When the potassium silver oxide KAgO2 (C2/c) (+1.5% biaxial strain in the (001) plane) is calculated with TASK, the calculated band gap is 1.71 eV.
We ran M11-L on the zinc bismuth oxide Zn2Bi2O7 (C2/m) and found that its calculated band gap is 0.27 eV.
We ran r²SCAN on FeRhPtCu intermetallic (F-43m) and found that its calculated band gap is 0.00 eV.
We ran HSE on the neptunium oxide Np2O5 (C2/c) and found that its calculated band gap is 3.13 eV.
When V5O12 (C2) is calculated with HSE, the calculated band gap is 2.00 eV.
We ran HSE on the tin cadmium selenide SnCd4Se5 (I-4) and found that its calculated band gap is 1.87 eV.
When Dy2CN2O2 (P-3m1) is calculated with HSE, the calculated band gap is 0.00 eV.
When Mg2HfPb (P4/mmm) is calculated with HSEsol, the calculated band gap is 0.00 eV.
We ran HSE on the rubidium silver cadmium selenide RbAgCdSe2 (I-4m2) and found that its calculated band gap is 1.56 eV.
We ran GGA-PBEsol on MnGa12 intermetallic (Im-3) and found that its calculated band gap is 0.00 eV.
We ran M11 on Ca2MgPAs (Cmc2_1) and found that its calculated band gap is 6.48 eV.
We ran HSE on Hg3PaSe2Br6 (C2/m) and found that its calculated band gap is 0.69 eV.
We ran r2SCAN-L on Ni2B (I4/mcm) (at 8 GPa) and found that its calculated band gap is 0.00 eV. Experiment gives Ni2B (I4/mcm) at ambient pressure a band gap of 0 eV (metallic, no gap).
When CaPd3Sn2 intermetallic (P6/mmm) is calculated with HSE, the calculated band gap is 0.00 eV.
When Sr5Ca4Mg (P4/mmm) is calculated with r²SCAN, the calculated band gap is 0.00 eV.
When the lanthanum molybdenum oxide La6MoO12 (R-3) is calculated with HSE, the calculated band gap is 3.72 eV.
When BeMgCdSSe2 (Pmm2) (1 + 1 superlattice) is calculated with GW (G0W0@HSE06), the calculated band gap is 3.24 eV.
When Ti2ZnO (Cmcm) is calculated with r²SCAN, the calculated band gap is 0.00 eV.
When Ge2SeS3 (Cm) is calculated with HSE, the calculated band gap is 2.66 eV.
We ran r2SCANh on the potassium lutetium tungsten oxide KLuW2O8 (C2/c) and found that its calculated band gap is 4.90 eV.
When Au5Sb (Cmmm) is calculated with HSE, the calculated band gap is 0.00 eV.
When the copper zinc iodide CuZnI3 (P-1) is calculated with r2SCAN+rVV10, the calculated band gap is 2.16 eV.
We ran HSE on La(SeO3)F (P2_1/m) and found that its calculated band gap is 5.69 eV.
We ran HSE on Li3Cr3GeO8 (R-3m) and found that its calculated band gap is 4.99 eV.
When the cesium lithium europium iodide Cs2LiEuI6 (Fm-3m) is calculated with HSE, the calculated band gap is 0.28 eV.
When the lead mercury sulfide PbHgS2 (P4/mmm) is calculated with M06-SX, the calculated band gap is 0.00 eV.
We ran r²SCAN on Pd7Sn3 intermetallic (C2/m) and found that its calculated band gap is 0.00 eV.
When Pt5Mn intermetallic (P4/mmm) is calculated with HSE (remark: not the ground state), the calculated band gap is 0.00 eV.
We ran GW (G0W0@r2SCAN) on the calcium hafnium oxide Ca2HfO4 (Pbam) and found that its calculated band gap is 5.82 eV.
When the praseodymium rhenium oxide Pr3ReO7 (Cmcm) is calculated with HSE (remark: 4f levels left out), the calculated band gap is 1.62 eV.
When the molybdenum iron germanide MoFe14Ge (Cmmm) is calculated with r²SCAN, the calculated band gap is 0.00 eV.
We ran SCAN0 on SrGa2P2 (P63/mmc) (on the lattice of SrAl2P2) and found that its calculated band gap is 1.51 eV.